DFT results

Compound	Space group	Case	Functional	Result
C12H6N2O2S2	P21/c	-	r2SCAN+rVV10	elastic stiffness constant C46 5.1 GPa
wurtzite zinc oxide	P63mc, hexagonal	interstitial Ar (Ar_{i}) diffusion, q = 0	hybrid DFT (HSE06)	migration barrier within the (0 0 1) plane 0.65 eV
Ti2MnCoIr2Ga2	P-4m2, tetragonal	-	DFT (r2SCAN)	atomic volume 14 Å^3/atom
V5O12	P21/c, monoclinic	-	r2SCAN+U	atomic volume 15 Å^3/atom